First-principles data

We ran r2SCAN fit to orders on CrNiO4 (Cmcm) (transition: Néel) and found that its T_N^MF (total-energy mapping) is 74 K, its Curie–Weiss temperature Θ_CW from exchange parameters fitted to magnetic orderings is -45 K, its spin-wave bandwidth (total-energy mapping method) is 22 meV and its spin-wave velocity (total-energy mapping) is 6.5 km/s. In the lab, it shows a Curie-Weiss temperature of -105 K (orthorhombic).